DFT results

When Cu$_{4}$S$_{6}$SnZr (Cm, no. 8) is calculated with HSE06 (remark: doubtful: it includes the strain energy of another functional's geometry), the ΔE$_{mix}$ vs. Imm2 Cu$_{2}$SnS$_{3}$ and Imm2 Cu$_{2}$ZrS$_{3}$ is 45.06 meV per atom.